First-principles data

A random alloy of Hg0.939Pb0.061Te in F-43m was studied in r2SCAN+rVV10 (remark: The cell didn't keep the structure that is given, since its atoms moved up to 2.0 Å from their sites, so its values are those of a distorted form; The semilocal gap was 0.24 eV narrower at other k-points than at the end members' valleys, so the gap is too wide by about that), where its mixing energy equals 4.8 meV/atom, its interaction parameter Ω equals 0.168 eV per shared site, its density ρ equals 7.84 g/cm³ and its deviation from Vegard's law, (V − V_Vegard)/V_Vegard equals -1.7 %.
A random substitutional alloy of Cu2Zn0.75Co0.25GeS4 in I-42m was studied in r²SCAN, where its mixing energy equals 0.1 meV/atom, its interaction parameter Ω equals 0.003 eV per shared site, its spin magnetisation per atom equals 0.00 μ_B/atom, its density ρ equals 4.42 g/cm³ and its deviation from Vegard's law, (V − V_Vegard)/V_Vegard equals -0.1 %.
Within r2SCAN+U, a random alloy of ZnV1.5Al0.5O4 in I41/a is found to have a mixing energy of 10.5 meV/atom, an interaction parameter Ω of 0.197 eV per shared site and a density ρ of 5.03 g/cm³.
Within r²SCAN, a random substitutional alloy of Cu0.25Ag0.75AlSe2 in I-42d is found to have a mixing energy of 7.2 meV/atom, an interaction parameter Ω of 0.153 eV per shared site, a density ρ of 4.91 g/cm³ and a deviation from Vegard's law, (V − V_Vegard)/V_Vegard of -0.1 %.
Within r2SCAN+rVV10, a random substitutional alloy of Hg0.629Zn0.371Se in F-43m is found to have a mixing energy of 11.3 meV/atom, an interaction parameter Ω of 0.097 eV per shared site, a density ρ of 7.24 g/cm³ and a deviation from Vegard's law, (V − V_Vegard)/V_Vegard of -0.5 %.